Q: What does HSE06 give for GaCr2VO6 (space group R3)?
A: The calculated band gap is 3.07 eV.

Task: estimate the r²SCAN result for HfRuP (space group P-62m).
Answer: avg. Bader vol. (Hf) 12.5 Å³, avg. Bader vol. (Ru) 16.2 Å³ and avg. Bader vol. (P) 16.0 Å³

Q: What does PET-OMAD-S (machine-learned potential) give for SnSb2O6 (space group C2/c)?
A: The min. optical phonon freq. at Γ (imag. as negative) is 58.34 cm^-1.

Task: estimate the r²SCAN result for ordered Cs$_{0.5}$Rb$_{0.5}$MgSb (space group P4mm).
Answer: calculated E$_{g}$ (direct) 1.393 eV

Task: estimate the r2SCAN+rVV10 result for a-Hf$_{0.74}$Mg$_{0.19}$Al$_{0.07}$O$_{0.744}$N$_{0.687}$ (remark: a learned potential made the glass).
Answer: high-frequency dielectric constant ε$_{∞}$ 5.44 and ε(0) 21.9

Q: What does r2SCAN+rVV10 give for CsTlPb$_{2}$Br$_{6}$ (space group R3)?
A: The E$_{hull}$ is 51 meV atom⁻¹, the atomisation energy per atom is 3.04 eV per atom, the D$_{calc}$ is 5.28 g/cc and the spin-orbit-corrected formation energy per atom is -1.142 eV per atom.

Task: estimate the MACE-MPA-0+D3(BJ) (machine-learned potential) result for ordered ScSi$_{0.5}$Ge$_{0.5}$Se$_{3}$ (space group R3) (biaxially strained by -4.5% in the (0001) plane).
Answer: min. optical phonon freq. at Γ (imag. as negative) 90.14 cm^-1

Task: estimate the r²SCAN result for ScTi$_{2}$Ga$_{2}$ (space group P4/mbm).
Answer: Ga 4p PDOS per atom integrated over occupied states 2.6 and band center ε_4p − E$_{F}$ of occupied Ga states -2.43 eV

Task: estimate the HSE06 + spin-orbit coupling result for holes in Na3H5Se4O16 (space group P-1) (remark: The holes are so heavy that they may hop rather than move in bands, which the calculation assumes).
Answer: thermoelectric power at 300 K and a carrier density of 1e+18 cm⁻³ 811 μV/K, thermoelectric power at 300 K and a carrier density of 1e+19 cm⁻³ 613 μV/K, thermoelectric power at 300 K and a carrier density of 1e+20 cm⁻³ 414 μV/K and thermoelectric power at 300 K and a carrier density of 1e+21 cm⁻³ 214 μV/K

Task: estimate the r2SCAN with HSE06 band edges result for V on Zn's site in Zn2Ge2As3P (space group C2).
Answer: (+/0) level relative to the valence band maximum 0.74 eV and donor ionization energy (+/0) 0.61 eV

Q: What does PBEsol give for AgTlTe (space group Pnma)?
A: The min. optical phonon freq. at Γ (imag. as negative) is 24.22 cm^-1.

Q: What does r2SCAN+rVV10 give for Pm-3m HoTl(110) on Fm-3m CaF2(110) (remark: this method failed a lab check: work of separation)?
A: The work of separation W$_{sep}$ is 1.22 J m⁻².